Simulation summary

When CsVF6 (R-3) is calculated with r²SCAN, the unit-cell volume (hexagonal axes) is 407.0 Å³, the number of atoms in the cell is 24 and the volume per atom is 16.96 Å³. When CaRuPtSi2 (I-4m2) is calculated with r²SCAN, the unit-cell volume is 168.5 Å³ and the number of atoms in the cell is 10. When Sc3Mg2Zr (P4/mmm) is calculated with r²SCAN, the unit-cell volume (Z = 1) is 142.1 Å³. We ran PET-OMat-S+D3(BJ) (machine-learned potential) on Na2GeN2 (C2/m) and found that its unit-cell volume is 159.5 Å³ and its number of formula units Z is 2. We ran r²SCAN on MgRhF6 (R-3) and found that its unit-cell volume (hexagonal axes) is 293.0 Å³ and its number of atoms in the cell is 24. When HfTiRhAu3 (P4mm) is calculated with r²SCAN, the unit-cell volume is 101.9 Å³ and the number of atoms in the cell is 6. When baddeleyite (ZrO2) is calculated with rigid-ion Morse (force field), the unit-cell volume is 141.6 Å³ and the number of atoms in the cell is 12. When Ta2O5 (Cmmm) is calculated with GGA-PBE, the unit-cell volume is 197.8 Å³, the number of formula units Z is 2 and the volume per atom is 14.13 Å³. When NaAgS (F-43m) is calculated with rSCAN, the unit-cell volume is 247.2 Å³, the number of atoms in the cell is 12 and the volume per atom is 20.60 Å³. We ran r²SCAN+rVV10 on BaCaMgSbAs (Cmc21) and found that its unit-cell volume (20 atoms) is 609.2 Å³ and its volume per atom is 30.46 Å³. When Nb2Ti3C5 (C2/m) is calculated with SevenNet-l3i5 (machine-learned potential), the unit-cell volume (20 atoms) is 214.7 Å³. When GeSi2O6 (C222) is calculated with GGA-PBE, the unit-cell volume is 272.0 Å³ and the number of atoms in the cell is 18. When YZrP2 (R-3m) is calculated with r²SCAN+SOC, the unit-cell volume (hexagonal axes, Z = 3) is 245.1 Å³ and the volume per atom is 20.43 Å³. We ran AM05 on bcc Cr and found that its unit-cell volume is 22.22 Å³, its number of atoms in the cell is 2 and its volume per atom is 11.11 Å³. We ran r²SCAN on VAu4 (C2/m) and found that its unit-cell volume is 170.1 Å³ and its number of formula units Z is 2. When Ca3PdBr4 (P-3m1) is calculated with optB86b-vdW, the unit-cell volume is 240.9 Å³ and the number of atoms in the cell is 8. We ran DFT-LDA on MgZrZn (P4/nmm) and found that its unit-cell volume is 112.2 Å³ and its number of formula units Z is 2. We ran r²SCAN+rVV10 on Ca6IrTe2 (P-62m) and found that its unit-cell volume (Z = 1) is 264.0 Å³. We ran PET-OMat-S (machine-learned potential) on Mg2SnGeO6 (R3) and found that its unit-cell volume (hexagonal axes) is 326.7 Å³, its number of formula units Z is 3 and its volume per atom is 10.89 Å³. We ran PET-OMAD-S (machine-learned potential) on Ga5P3Sb2 (I-4m2) and found that its unit-cell volume is 463.5 Å³ and its number of atoms in the cell is 20. We ran r²SCAN on Ta4O5 (I4/m) and found that its unit-cell volume (Z = 2) is 198.0 Å³. When CoSnSi (F-43m) is calculated with MACE-MPA-0 (machine-learned potential), the unit-cell volume (Z = 4) is 193.9 Å³. We ran GGA-PBEsol on hexagonal CdTe and found that its unit-cell volume (Z = 2) is 137.5 Å³. We ran PET-OMAD-S (machine-learned potential) on Mo3Al (Immm) and found that its unit-cell volume is 120.7 Å³ and its number of atoms in the cell is 8.